| formula | symmetry | method | cell volume per atom [Å³/atom] |
|---|---|---|---|
| RbZr₂Pd₂As₃ | P3̄m1, no. 164 | DFT-r2SCAN | 23.5 |